DFT results

1. tetragonal AlZnZr4 (I422, #97): DFT (r2SCAN) hull distance 33 meV atom⁻¹, cohesive energy Ec 4.92 eV/atom, N(EF) 0.66 per eV per atom, bare linear specific-heat coefficient γb 9.30 mJ/(mol K²), mass per unit volume 6.19 g cm⁻³
2. orthorhombic Al3GeSc4 (Pmm2, #25): DFT (r2SCAN) hull distance 107 meV atom⁻¹, cohesive energy Ec 4.38 eV/atom, N(EF) 0.76 per eV per atom, bare linear specific-heat coefficient γb 14.32 mJ/(mol K²), mass per unit volume 3.36 g cm⁻³
3. Pt2IrS6 (C2/m): r2SCAN+rVV10 hull distance 83 meV atom⁻¹, cohesive energy Ec 4.65 eV/atom, N(EF) 0.45 per eV per atom, bare linear specific-heat coefficient γb 9.45 mJ/(mol K²), mass per unit volume 7.46 g cm⁻³, ΔEf with SOC -0.398 eV/atom
4. tetragonal CuGe4Ir3Sr2 (P-4m2, #115): DFT (r2SCAN) hull distance 96 meV atom⁻¹, cohesive energy Ec 4.98 eV/atom, N(EF) 0.53 per eV per atom, bare linear specific-heat coefficient γb 12.6 mJ/(mol K²), mass per unit volume 9.74 g cm⁻³, ΔEf with SOC -0.538 eV/atom